Crystal  Symmetry  Functional  Result
kesterite Cu2ZnSnS4  -  MS2  volume of the unit cell 319.0 Å³; number of atoms in the cell 16
β-Co2P2O7  -  r2SCAN+U+rVV10  unit cell volume (Z = 2) 235.8 Å³
HfSiO4  P2_1, no. 4  DFT-r2SCAN  volume of the unit cell 483.1 Å³; number of atoms in the cell 24
Co2RuSn  Fm-3m, no. 225  DFT-r2SCAN  volume of the unit cell 223.4 Å³; number of formula units Z 4
α-Zn3P2  P4_2/nmc, no. 137  vdW-DF2  cell volume 853.2 Å³; number of formula units Z 8
GaB2As2P  Amm2, no. 38  r2SCAN+rVV10  volume of the conventional unit cell (Z = 4) 479.7 Å³
NaPd3H2  Cmmm, no. 65  DFT-r2SCAN  unit-cell volume (12 atoms) 145.6 Å³
AlGeO3  P-31m  DFT-HSE06  cell volume V 116.4 Å³; number of atoms in the cell 10
Ca3Ga2Ge4O14  C2  DFT-HSE06  cell volume V 565.3 Å³; number of formula units Z 2
Sn4SiGe3  R3m  DFT-r2SCAN  unit cell volume (hexagonal axes, 24 atoms) 683.2 Å³; volume per atom 28.47 Å³
Ba3MgGe2  Pn-3m, no. 224  PET-OMAD-S (machine-learned potential)  unit-cell volume (12 atoms) 448.7 Å³
Al5P3Sb2  R3m, no. 160  DFT-HSE06  volume of the unit cell (hexagonal axes) 713.7 Å³; number of formula units Z 3
CaIn2Se3  P-3m1, no. 164  r2SCAN+rVV10  volume of the conventional unit cell 152.5 Å³; number of formula units Z 1
Ba2BiI  R-3m, no. 166  DFT-PBEsol  unit cell volume (hexagonal axes) 536.3 Å³; number of atoms in the cell 12; volume per atom 44.69 Å³
HfMoGe  Pnma, no. 62  SevenNet-0 (machine-learned potential)  volume of the unit cell (12 atoms) 208.2 Å³
Ga4P2AsSb  Pmm2, no. 25  DFT-PBE  unit-cell volume 189.5 Å³; number of formula units Z 1